Computed values

r2SCAN+rVV10 with HSE06 band edges gives P63mc Ru7B3(0001) on P-3m1 SrZn2As2(0001) (remark: this method failed a lab check: a barrier's change between two metals on one substrate) a φ_Bn of 0.592 eV and a φ_Bp of 0.495 eV.

r2SCAN with HSE06 band edges predicts that β-Ga₂O₃(001) with an AuGa overlayer (remark: this method failed its lab check) has a φ_Bn of 1.10 eV and a φ_Bp of 3.08 eV.

r2SCAN with hybrid band edges predicts that GaN covered by amorphous LaNbO₄ (remark: a learned potential made the glass; this method failed a lab check: barrier for electrons) has an electron barrier from GaN into LaNbO₄ of 1.336 eV.

r2SCAN with HSE06 band edges gives Ga₂AsP(001) with a Zr₅Ge₃ overlayer (remark: this method failed its lab check) a φ_Bn of 0.95 eV and a φ_Bp of 0.86 eV.

r2SCAN with HSE06 band edges gives Ti4P3 on 6H-SiC(0001) (remark: this method failed its lab check) a φ_Bn of 0.71 eV and a φ_Bp of 2.20 eV.

r2SCAN+rVV10 with HSE06 band edges predicts that the CoB(210) [Pnma]/C(100) [Fd3̄m] contact (remark: this method failed a lab check: a barrier's change between two metals on one substrate) has a φ_Bn of 4.17 eV and a φ_Bp of 1.13 eV.

r2SCAN+rVV10 with HSE06 band edges predicts that the ZrN(100) [Fm3̄m]/ZrSiO₄(110) [I4₁/amd] contact (remark: this method failed a lab check: a barrier's change between two metals on one substrate) has a φ_Bn of 1.29 eV and a φ_Bp of 5.20 eV.

r2SCAN with HSE06 band edges predicts that Rh on 3C-SiC(001) (remark: this method failed its lab check) has a φ_Bn of 0.86 eV and a φ_Bp of 1.36 eV.

r2SCAN with HSE06 band edges gives SiGe(110) with a VIr₃ overlayer (remark: this method failed its lab check) a φ_Bn of 0.80 eV and a φ_Bp of 0.24 eV.

r2SCAN+rVV10 with HSE06 band edges predicts that single-layer MoSi₂N₄ in contact with Ru(101̄1) (remark: this method failed a lab check: a barrier's change between two contacts, against spectra) has a φ_Bn of 0.08 eV and a φ_Bp of 2.297 eV.

r2SCAN+rVV10 with HSE06 band edges predicts that single-layer SnSe in contact with Td-WTe₂ (remark: this method failed a lab check: a barrier's change between two contacts, against spectra) has a φ_Bn of 1.36 eV and a φ_Bp of 0.187 eV.

r2SCAN+rVV10 with HSE06 band edges gives the TiAl₃(001) [I4/mmm]/CuGaO₂(011̄2) [R3̄m] contact (remark: this method failed a lab check: a barrier's change between two metals on one substrate) a φ_Bn of 1.19 eV and a φ_Bp of 1.25 eV.

r2SCAN+rVV10 with HSE06 band edges gives Fm-3m ZrB12(110) on Fd-3m Gd2Sn2O7(110) (remark: this method failed a lab check: a barrier's change between two metals on one substrate; 4f levels left out) a φ_Bn of 2.42 eV and a φ_Bp of 2.13 eV.

r2SCAN+rVV10 with HSE06 band edges predicts that the Au(111) [Fm3̄m]/Na₂O(111) [Fm3̄m] contact, coincidence cell 2 (remark: this method failed a lab check: a barrier's change between two metals on one substrate) has a φ_Bn of 2.63 eV and a φ_Bp of 0.967 eV.

r2SCAN with HSE06 band edges gives AlGaN₂(0001̄) with a HfB₂ overlayer (remark: this method failed its lab check) a φ_Bn of 3.71 eV and a φ_Bp of 0.48 eV.

r2SCAN+rVV10 with HSE06 band edges gives the Pb(111) [Fm3̄m]/RbLuO₂(0001) [R3̄m] contact (remark: this method failed a lab check: a barrier's change between two metals on one substrate) a φ_Bn of 4.42 eV and a φ_Bp of 0.75 eV.

r2SCAN with HSE06 band edges gives Hf3Ge2 on O-terminated diamond(110) (remark: this method failed its lab check) a φ_Bn of 3.07 eV and a φ_Bp of 2.23 eV.

When Ni2Si on SiC (4H) is measured, the Schottky barrier for holes is 0.75 eV (1e+20 carriers per cm³, annealed ohmic contact, Al-implanted p-type (Al concentration given), thermionic field emission fit, contact resistivity vs temperature). When Ni2Si on SiC (6H) is measured, the Schottky barrier for electrons is 1.3 eV (film, low-doped n-type). r2SCAN with HSE06 band edges gives 6H-SiC(0001̄) with a Ni₂Si overlayer (remark: this method failed its lab check) a φ_Bn of 0.81 eV and a φ_Bp of 2.10 eV.

r2SCAN with hybrid band edges gives 4H-SiC covered by amorphous TiO₁.₇₁N₀.₁₉ (remark: a learned potential made the glass; this method failed a lab check: barrier for electrons) an electron barrier from 4H-SiC into TiO1.71N0.19 of -0.637 eV.

r2SCAN+rVV10 with HSE06 band edges predicts that monolayer MoSe2 on Rh(100) (remark: this method failed a lab check: a barrier's change between two contacts, against spectra) has a φ_Bn of 0.896 eV and a φ_Bp of 0.909 eV.

r2SCAN+rVV10 with HSE06 band edges predicts that the NbP(103) [I4₁md]/BaWO₄(001) [I4₁/a] contact (remark: this method failed a lab check: a barrier's change between two metals on one substrate) has a φ_Bn of 2.14 eV and a φ_Bp of 4.08 eV.

r2SCAN with HSE06 band edges predicts that ZnSe(110) with a Re overlayer (remark: this method failed a lab check: a barrier's change between two contacts on one III–V crystal; this method failed a lab check: a barrier's change between two nitrides or other such compounds on Si or Ge) has a φ_Bn of 0.34 eV and a φ_Bp of 1.96 eV.

r2SCAN+rVV10 with HSE06 band edges predicts that the HoRh(110) [Pm3̄m]/ZnF₂(110) [P4₂/mnm] contact (remark: this method failed a lab check: a barrier's change between two metals on one substrate; 4f levels left out) has a φ_Bn of 0.928 eV and a φ_Bp of 5.23 eV.

r2SCAN with HSE06 band edges predicts that In on O-terminated diamond(001) (remark: this method failed its lab check) has a φ_Bn of 3.43 eV and a φ_Bp of 1.86 eV.

r2SCAN with HSE06 band edges predicts that TiAl on In2AsP(110) (remark: this method failed a lab check: a barrier's change between two contacts on one III–V crystal; this method failed a lab check: a barrier's change between two nitrides or other such compounds on Si or Ge) has a φ_Bn of -0.107 eV and a φ_Bp of 0.858 eV.

r2SCAN+rVV10 with HSE06 band edges predicts that monolayer HfS2 on Sn(100) (remark: this method failed a lab check: a barrier's change between two contacts, against spectra) has a φ_Bn of 0.281 eV and a φ_Bp of 1.772 eV.

r2SCAN+rVV10 with HSE06 band edges predicts that the Zr₃Al₃C₅(0001) [P6₃/mmc]/AlSb(111)B [F4̄3m] contact (remark: this method failed a lab check: a barrier's change between two metals on one substrate) has a φ_Bn of 0.799 eV and a φ_Bp of 0.755 eV.

r2SCAN with HSE06 band edges gives Ba on Ga2AsP(001) (remark: this method failed a lab check: a barrier's change between two contacts on one III–V crystal; this method failed a lab check: a barrier's change between two nitrides or other such compounds on Si or Ge) a φ_Bn of 1.11 eV and a φ_Bp of 0.701 eV.

r2SCAN+rVV10 with HSE06 band edges predicts that C2/m TaAs2(20-1) on I-42d MgGeAs2(110) (remark: this method failed a lab check: a barrier's change between two metals on one substrate) has a φ_Bn of 0.79 eV and a φ_Bp of 0.73 eV.

r2SCAN with HSE06 band edges predicts that ZnTe(001) with a MoAl₅ overlayer (remark: this method failed its lab check) has a φ_Bn of 0.89 eV and a φ_Bp of 1.07 eV.

r2SCAN with HSE06 band edges gives CdZnTe₂(001) with a NbNi₃ overlayer (remark: this method failed its lab check) a φ_Bn of 0.86 eV and a φ_Bp of 0.62 eV.

r2SCAN with HSE06 band edges gives H-terminated diamond(111) with a ScAu overlayer (remark: this method failed its lab check) a φ_Bn of 4.11 eV and a φ_Bp of 1.18 eV.